First-principles data

## Gd2Cu2Cd (P4/mbm)
r2SCAN results
unit-cell volume (10 atoms): 215.0 Å³
volume per atom: 21.50 Å³

## Zr5C2N3 (R-3m)
PET-MAD-S 1.6 (machine-learned potential) results
conventional cell volume (hexagonal axes): 375.7 Å³
number of atoms in the cell: 30

## PtNiAl3 (P3m1)
revPBE results
cell volume (5 atoms): 76.95 Å³

## SnSi2Ge3 (I-4m2)
PET-OMat-S (machine-learned potential) results
volume of the conventional unit cell: 292.6 Å³
number of formula units Z: 2
volume per atom: 24.38 Å³